First-principles data

rubidium bismuth oxide (Rb₃BiO₃) (P2₁3, #198)
functional: r2SCAN+rVV10
unit cell volume: 651.8 Å³
number of atoms in the cell: 28

Mg5Se4Te (R3m)
functional: vdW-DF-cx
unit cell volume (hexagonal axes): 833.2 Å³
number of formula units Z: 3

VPt2Si3 (Pmc21)
functional: rev-vdW-DF2
unit cell volume (Z = 2): 173.7 Å³

Ca₂Ag₃Ga intermetallic (Cm, #8)
functional: r²SCAN
unit cell volume (12 atoms): 269.8 Å³

rubidium silver bromide (RbAgBr₂) (R3̄m, #166)
functional: PBEsol
unit cell volume (hexagonal axes, 12 atoms): 356.4 Å³

Bi₈In₄TaNb₃O₂₈ (P2/m, #10)
functional: HSE06
unit cell volume: 601.5 Å³
number of formula units Z: 1

Ca₃Zn₃Cd intermetallic (Imm2, #44)
functional: WC
unit cell volume (Z = 2): 334.8 Å³

Hf₃Pt intermetallic (Pm3̄n, #223)
functional: PBEsol
unit cell volume: 151.3 Å³
number of atoms in the cell: 8
volume per atom: 18.91 Å³

Re2IrAl2 (I4/mmm)
functional: r²SCAN
unit cell volume (Z = 2): 138.5 Å³
volume per atom: 13.85 Å³

PtRh₂Cu intermetallic (Cmmm, #65)
functional: HSE03
unit cell volume: 109.5 Å³
number of atoms in the cell: 8

gold bismuth oxide (AuBiO₂) (P4mm, #99)
functional: MACE-MPA-0 (machine-learned potential)
remark: doubtful: it relaxed to a cell whose proportions differ from the given one's by over 8%
unit cell volume: 70.05 Å³
number of atoms in the cell: 4

potassium lithium telluride (K₈LiTe) (R3m, #160)
functional: r²SCAN
unit cell volume (hexagonal axes): 1896 Å³
number of atoms in the cell: 30